First-principles data

Q: What does HSE give for a Ru atom occupying a La site in a-La40O60 (remark: this method missed its lab check; a learned potential made the glass)?
A: The std. dev. over sites, vertical level vs. VBM, -1 → 0 is 0.19 eV.

Q: What does HSE give for a Ru atom occupying a Hf site in a-Hf18.18N18.18O45.45Si18.18 (remark: this method missed its lab check in oxides; a learned potential made the glass)?
A: The std. dev. over sites, vertical level vs. VBM, +1 → 0 is 0.30 eV, the std. dev. over sites, vertical level vs. VBM, 0 → -1 is 0.41 eV, the std. dev. over sites, vertical level vs. VBM, -1 → 0 is 0.31 eV, the std. dev. over sites, vertical level vs. VBM, -1 → -2 is 0.21 eV and the std. dev. over sites, vertical level vs. VBM, -2 → -1 is 0.50 eV.